Simulation summary

La2S3 (P-3m1)
functional: PET-OMAD-S (machine-learned potential)
Hill-averaged shear modulus G_H: 16.57 GPa
Young's modulus E in the Hill approximation: 45.21 GPa
elastic stiffness c11: 84.83 GPa
elastic stiffness c12: 56.58 GPa
elastic stiffness c13: 42.74 GPa
elastic stiffness c33: 60.81 GPa

Cd4 Se3 Te1 (Cm, monoclinic)
functional: PET-OMAD-S (machine-learned potential)
Hill-averaged shear modulus G_H: 14.18 GPa
Young's modulus E in the Hill approximation: 38.70 GPa
Γ-point frequency of the computational cell's topmost phonon branch: 179.6 cm^-1
mixing enthalpy with respect to P63mc CdSe and P63mc CdTe: 12.23 meV atom⁻¹
ν_VRH: 0.364
longitudinal sound speed in the polycrystalline material: 3.410 km/s

S1 Se2 Sn3 (Immm, orthorhombic)
functional: DFT-PBEsol
Hill-averaged shear modulus G_H: 31.83 GPa
Young's modulus E in the Hill approximation: 80.53 GPa
ν_VRH: 0.265
longitudinal sound speed in the polycrystalline material: 4.095 km/s
transverse acoustic velocity v_T in polycrystalline form: 2.315 km/s
elastic-constant Debye temperature T_D: 260.6 K

PbCdSe2 (lead cadmium selenide) (R-3m, rhombohedral)
functional: PET-OMat-S (machine-learned potential)
Hill-averaged shear modulus G_H: 21.67 GPa
Young's modulus E in the Hill approximation: 57.25 GPa
elastic stiffness c11: 80.77 GPa
elastic stiffness c12: 42.04 GPa
elastic stiffness c13: 38.08 GPa
elastic stiffness c33: 82.02 GPa

HfTi3C4 (Pm-3m)
functional: PET-OMAD-S (machine-learned potential)
Hill-averaged shear modulus G_H: 145.5 GPa
Young's modulus E in the Hill approximation: 357.6 GPa
Γ-point frequency of the computational cell's topmost phonon branch: 659.0 cm^-1
mixing enthalpy with respect to Fm-3m TiC and Fm-3m HfC: 54.97 meV atom⁻¹
ν_VRH: 0.229
longitudinal sound speed in the polycrystalline material: 7.551 km/s

Co-Pt-Ni compound Co3Pt2Ni2 (I4/mmm, tetragonal)
functional: EAM (force field)
Hill-averaged shear modulus G_H: 56.06 GPa
Young's modulus E in the Hill approximation: 153.0 GPa
elastic stiffness c11: 284.8 GPa
elastic stiffness c12: 131.7 GPa
elastic stiffness c13: 171.9 GPa
elastic stiffness c33: 193.6 GPa

S1 Sb1 Sc1 Te2 (Cm, monoclinic)
functional: PET-OMAD-S (machine-learned potential)
Hill-averaged shear modulus G_H: 16.10 GPa
Young's modulus E in the Hill approximation: 39.29 GPa
ν_VRH: 0.220
longitudinal sound speed in the polycrystalline material: 2.869 km/s
transverse acoustic velocity v_T in polycrystalline form: 1.720 km/s
elastic-constant Debye temperature T_D: 187.2 K

AgInTe2 (I-42d)
functional: DFT-PBEsol
Hill-averaged shear modulus G_H: 14.41 GPa
Young's modulus E in the Hill approximation: 39.04 GPa
elastic stiffness c11: 56.29 GPa
elastic stiffness c12: 38.72 GPa
elastic stiffness c13: 38.85 GPa
elastic stiffness c33: 56.09 GPa

L21 Rh2CuSn
functional: PET-OMat-S (machine-learned potential)
Hill-averaged shear modulus G_H: 65.17 GPa
Young's modulus E in the Hill approximation: 173.8 GPa
elastic stiffness c11: 223.1 GPa
elastic stiffness c12: 148.7 GPa
elastic stiffness c44: 94.79 GPa
ν_VRH: 0.333

Cl1 I1 Na2 (P4/mmm, tetragonal)
functional: DFT-PBEsol
Hill-averaged shear modulus G_H: 10.78 GPa
Young's modulus E in the Hill approximation: 27.33 GPa
Γ-point frequency of the computational cell's topmost phonon branch: 195.1 cm^-1
ν_VRH: 0.267
longitudinal sound speed in the polycrystalline material: 3.325 km/s
transverse acoustic velocity v_T in polycrystalline form: 1.874 km/s

Li3Sb (lithium antimonide) (Fm-3m, cubic)
functional: DFT-PBEsol
Hill-averaged shear modulus G_H: 27.71 GPa
Young's modulus E in the Hill approximation: 65.29 GPa
elastic stiffness c11: 48.55 GPa
elastic stiffness c12: 26.42 GPa
elastic stiffness c44: 50.32 GPa

Os-Al compound OsAl2 (I4/mmm, tetragonal)
functional: DFT-PBEsol
Hill-averaged shear modulus G_H: 150.5 GPa
Young's modulus E in the Hill approximation: 361.1 GPa
elastic stiffness c11: 345.3 GPa
elastic stiffness c12: 134.5 GPa
elastic stiffness c13: 122.6 GPa

As1 B1 (P-6m2, hexagonal)
functional: rev-vdW-DF2
Hill-averaged shear modulus G_H: 38.49 GPa
Young's modulus E in the Hill approximation: 94.88 GPa
elastic stiffness c11: 334.6 GPa
elastic stiffness c12: 94.34 GPa
elastic stiffness c13: -0.39 GPa
observed: As1 B1 (cubic, F-43m): shear modulus 128 GPa, Young's modulus 388 GPa (single crystal)

Al2 N1 P1 (R3m, rhombohedral)
functional: PET-OMAD-S (machine-learned potential)
Hill-averaged shear modulus G_H: 57.81 GPa
Young's modulus E in the Hill approximation: 148.5 GPa
elastic stiffness c11: 186.0 GPa
elastic stiffness c12: 69.33 GPa
elastic stiffness c13: 65.76 GPa
elastic stiffness c33: 270.8 GPa

rock-salt YBi
functional: PET-OMAD-S (machine-learned potential)
Hill-averaged shear modulus G_H: 33.02 GPa
Young's modulus E in the Hill approximation: 83.34 GPa
elastic stiffness c11: 144.0 GPa
elastic stiffness c12: 15.53 GPa
elastic stiffness c44: 20.43 GPa
Γ-point frequency of the computational cell's topmost phonon branch: 145.7 cm^-1

rock-salt CaS
functional: DFT-PBEsol
Hill-averaged shear modulus G_H: 41.92 GPa
Young's modulus E in the Hill approximation: 102.5 GPa
elastic stiffness c11: 138.9 GPa
elastic stiffness c12: 23.02 GPa
elastic stiffness c44: 33.67 GPa